DFT results

When F on O's site in amorphous Ga2O3 (mean over sites) is calculated with r2SCAN meta-GGA (remark: the same calculation in HSE06 failed its lab check; a learned potential made the glass; only 2 of 6 sites gave a value), the transition level ε(+1/0) measured from the VBM is 3.36 eV and the transition level ε(0/−1) measured from the VBM is 2.38 eV.

We ran r2SCAN + SOC on holes in Ba2GeS4 (P21/m) and found that its thermopower S with 1e+18 carriers/cm³ at 900 K is 696 μV K⁻¹, its thermopower S with 1e+19 carriers/cm³ at 900 K is 498 μV K⁻¹, its thermopower S with 1e+20 carriers/cm³ at 900 K is 301 μV K⁻¹ and its thermopower S with 1e+21 carriers/cm³ at 900 K is 119 μV K⁻¹.

When Ba2Au4SnSb3 (P-4m2) is calculated with r2SCAN+rVV10, the CIE 1976 lightness is 76, the a* value is -2, the CIELAB b* is 0.00 and the C* value in CIELAB color space is 2.

When Ca3Ge3V2O12 (P-1) is calculated with r2SCAN+U, the net spin moment is 0.00 μB/atom.

When Fe2P2O7 (C2/m) is calculated with r2SCAN+U, the Fe 3d orbital occupancy per atom is 6.1, the VBM-referenced center of mass of the occupied Fe 3d partial DOS is -3.36 eV, the P 3p orbital occupancy per atom is 0.9, the VBM-referenced center of mass of the occupied P 3p partial DOS is -6.95 eV, the O 2p orbital occupancy per atom is 4.9 and the VBM-referenced center of mass of the occupied O 2p partial DOS is -4.78 eV.

When OsRbCl2F6 (Pmmn, No. 59) is calculated with r2SCAN+rVV10, the F 2p orbital occupancy per atom is 5.5 and the VBM-referenced center of mass of the occupied F 2p partial DOS is -3.96 eV.

When the point defect Al_Ti in zinc fluorotitanate (ZnTiF6) (R-3, No. 148) is calculated with HSE06 hybrid DFT (remark: further charges may be stable), the transition level ε(0/−1) measured from the VBM is 1.20 eV and the transition level ε(0/−1) measured down from the CBM is 5.34 eV.

When InGeNbO6 (P42nm, No. 102) is calculated with HSE06 hybrid DFT, the computed minimum direct band gap is 3.72 eV and the computed band gap with SOC is 3.72 eV.